With isotropic Eliashberg theory in r2SCAN, we obtain for ScTi3Mo2C6 (R-3m) an isotropic Migdal–Eliashberg critical temperature of 29.8 K.
Calculations on PbTeZr<sub>6</sub> (Pm-3) with isotropic Eliashberg theory in r2SCAN yield an isotropic Migdal–Eliashberg critical temperature of 13.6 K.
With isotropic Eliashberg theory in r2SCAN, we obtain for ZrAs (Fm-3m) an isotropic Migdal–Eliashberg critical temperature of 7.1 K.
Calculations on Cu<sub>8</sub>Si (I4/mmm) with isotropic Eliashberg theory in r2SCAN yield an isotropic Migdal–Eliashberg critical temperature of 0.0 K.